RbK₂CmV₂O₈ [P3̄m1, No. 164] / r²SCAN shifted to the HSE06 gap / refractive index n (λ → ∞): 1.84 / optical permittivity ε_opt: 3.38 / n(589 nm): 1.88 / double refraction at long wavelengths: 0.051 / Δn(589 nm): 0.051 / Abbe number V_d: 29
NaSCN·2H₂O [C2/c, No. 15], electrons / r²SCAN with spin–orbit coupling / maximum PF/τ at 300 K: 8.4 ×10¹⁰ W/(m K² s) / maximum PF/τ at 600 K: 15 ×10¹⁰ W/(m K² s) / maximum PF/τ at 900 K: 19 ×10¹⁰ W/(m K² s)
Co2N [Pnnm] / r2SCAN / magnetization M: 0.00 Bohr magnetons per atom
YPtCrO₆ [P3̄1c, No. 163] / r2SCAN / Bader volume averaged over Y sites: 12.9 Å^3 / Bader volume averaged over Pt sites: 12.1 Å^3 / Bader volume averaged over Cr sites: 6.4 Å^3 / Bader volume averaged over O sites: 12.6 Å^3
Rb₂SiCl₅F [I4mm, No. 107] / r²SCAN+rVV10 shifted to the HSE06 gap / refractive index n (λ → ∞): 1.66 / optical permittivity ε_opt: 2.77 / n(589 nm): 1.68 / double refraction at long wavelengths: 0.026 / Δn(589 nm): 0.027 / Abbe number V_d: 53
RuZrNbN₂ [R3m, No. 160], under uniaxial strain of -3% in the [0001] direction / r2SCAN / cell volume per atom: 12.3 A^3/atom
GaBO3 [Pnma] / r2SCAN / pressure derivative of the band gap: 61.4 meV/GPa / computed derivative of the band gap with respect to ln V: -12.3 eV / computed direct-gap volume deformation potential a_V: -12.3 eV / modulus of hydrostatic compression: 201 GPa
ZrMn₄Si₂ [P4₂/mnm, No. 136] / r2SCAN / average spin moment m_s per Mn site including the moments it induces: 2.79 μ_B
Ba2SrMgTe4 [P2/m] / PET-OMat-S (machine-learned potential) / lowest q = 0 optical phonon frequency ν_opt (minus sign if imaginary): 40.14 1/cm
LaPdCuSn₂ [Cmme, No. 67], Pt substitutional on Pd, site fraction 1/6 / SG4 / density of electronic states g(E) within roughly 0.4 eV on either side of the Fermi level: 0.451 states/eV per atom
CsNdNb₂O₇ [P4/mmm, No. 123] / r2SCAN / in-plane (ab) electron effective mass: 0.35 mₑ
Ca₅Ga₂ [C2/c, No. 15] / r2SCAN / maximum local magnetic moment: 0.13 μ_B / magnetic polarization J: 0.00 T / absolute DOS spin polarization at E_F: 96 % / E(lowest non-FM order) − E(FM): 16 meV per magnetic atom
GaIrO₄ [I4₁md, No. 109] / r²SCAN, with independent particles / imaginary part of the film's refractive index at 365 nm: 0.67 / index of refraction of the film at 365 nm: 1.95
RbNi₄As₃ [P4/mmm, No. 123] / PBEsol / G-modulus: 27 GPa / Young modulus: 71 GPa
RaY₂F₈ [C2/m, No. 12] / r2SCAN / heat of formation: -4.42 eV atom⁻¹
pyrite-type MgSe₂ [Pa3̄, No. 205] / PBEsol (remark: without LO-TO splitting) / highest phonon wavenumber at q = 0 (without LO–TO splitting): 267 1/cm
Cu₃FeCr₈Se₁₆ [P4̄m2, No. 115] / r2SCAN / number of electrons in occupied 3d states per Cu atom: 9.7 / Cu 3d-band center vs. E_F (occupied states): -2.13 eV / number of electrons in occupied 3d states per Fe atom: 6.2 / Fe 3d-band center vs. E_F (occupied states): -4.08 eV / number of electrons in occupied 3d states per Cr atom: 4.8 / Cr 3d-band center vs. E_F (occupied states): -2.18 eV
zabuyelite (Li₂CO₃) [C2/c, No. 15] / r2SCAN / optical permittivity ε_opt: 2.34 / ionic dielectric constant: 2.91 / refr. index: 1.53 / optical anisotropy Δn: 0.142 / below-gap reflectance: 0.044 / electronic polarizability: 4.25 Å³ per formula unit; vs lab value: refractive index = 1.43 (monoclinic, at 589 nm, lower of two listed values)
Cs2PbZnF6 [Fm-3m], on the lattice of Rb2PbZnF6 / HSE06+BSE / lowest direct exciton binding energy: 1.056 eV / energy of the lowest optically active exciton: 5.562 eV / refractive index n at 589 nm with electron-hole interaction: 1.778
NiGe [P6/mmm, No. 191] / r2SCAN / unscreened plasma frequency: 4.96 eV / square root of the mean-square Fermi velocity: 4.77 ×10⁵ m/s / ρ_0 × λ: 10.4 ×10⁻¹⁶ Ω m² / minimum plasma frequency: 3.97 eV / max. plasma freq.: 6.51 eV / ρ_0λ along the best axis: 6.97 ×10⁻¹⁶ Ω m²
K₄OIBr [I4mm, No. 107] / r²SCAN+rVV10 / E(VB) − E(VB−1): 0.00 eV
Bi₂STeI₂ [Pm, No. 6] / rVV10 / conduction-band effective mass: 0.23 mₑ
Ba2MgGa2P4 [C2/m], electrons / r²SCAN with spin–orbit coupling (remark: The undoped crystal's own electrons and holes change the coefficient by 10 μV/K or more up to 10¹⁸ per cm³ at 600 K and up to 10¹⁹ at 900 K, and the second set's often at heavier doping and lower temperature too. Those values hang on the gap, and on giving electrons and holes the same relaxation time. r2SCAN usually makes a gap too narrow. HSE06 gives these bands a gap of 0.91 eV) / Seebeck coefficient at 600 K and a carrier concentration of 1e+18 cm⁻³: -337 μV/K / Seebeck coefficient at 600 K and a carrier concentration of 1e+19 cm⁻³: -423 μV/K / Seebeck coefficient at 600 K and a carrier concentration of 1e+20 cm⁻³: -236 μV/K / Seebeck coefficient at 600 K and a carrier concentration of 1e+21 cm⁻³: -46 μV/K
Be₂Zn₅Se₂Te₅ [R3m, No. 160] / PBEsol / heat of formation: -0.42 eV atom⁻¹
Na₃UV₂S₆ [C2/m, No. 12] / r2SCAN / VB effective density of states at 300 K: 2.4e+20 per cm³ / E(VB) − E(VB−1) in the spin channel of the valence-band maximum: 0.12 eV / energy offset to the valence-band maximum of the other spin channel: 1.66 eV
Hf₂CS MAX phase [P6₃/mmc, No. 194], -1% biaxial strain parallel to (0001) / r2SCAN / cell volume per atom: 14.6 A^3/atom
ScAlCO [R3̄m, No. 166] / PBEsol / lowest q = 0 optical phonon frequency ν_opt (minus sign if imaginary): 129.9 1/cm / mean phonon thermal conductivity κ_ph at a temperature of 300 K: 17.08 W m-1 K-1 / 300 K lattice thermal conductivity (LTC) transverse to the c axis: 18.45 W m-1 K-1 / phonon thermal conductivity along the c-axis at 300 K: 14.34 W m-1 K-1 / κ_l,avg (300 K, no isotope scattering): 17.09 W m-1 K-1
HfCuSiAs [P4/nmm, No. 129] / r2SCAN / root-mean-square displacement of hafnium along the c axis at 298 K: 0.061 Å / rms thermal displacement of Hf atoms normal to the c axis at 298 K: 0.060 Å / root-mean-square displacement of copper along the c axis at 298 K: 0.096 Å / rms thermal displacement of Cu atoms normal to the c axis at 298 K: 0.090 Å / root-mean-square displacement of silicon along the c axis at 298 K: 0.067 Å / rms thermal displacement of Si atoms normal to the c axis at 298 K: 0.069 Å
In2TeS4 [I4/m], electrons / HSE06 with spin–orbit coupling / Seebeck coefficient at 900 K and a carrier concentration of 1e+18 cm⁻³: -606 μV/K / Seebeck coefficient at 900 K and a carrier concentration of 1e+19 cm⁻³: -408 μV/K / Seebeck coefficient at 900 K and a carrier concentration of 1e+20 cm⁻³: -217 μV/K / Seebeck coefficient at 900 K and a carrier concentration of 1e+21 cm⁻³: -76 μV/K
wolframite-type MnMoO₄, -0.75% biaxial strain parallel to (001) / PBEsol+DMFT / largest screened d-shell local moment in the paramagnetic phase: 4.740 μ_B / largest equal-time local magnetic moment of any d shell: 4.769 μ_B
CuAl2-type FeSn₂ / r2SCAN / Re ε_r at 633 nm wavelength: 12 / imaginary dielectric function ε_2(633 nm): 44
RbKNaP [P63mc] / LDA / cell volume per atom: 29.4 A^3/atom